* Cl₄Na₂O₂Ru (#139): r²SCAN+D3(BJ) formation energy -1.30 eV/atom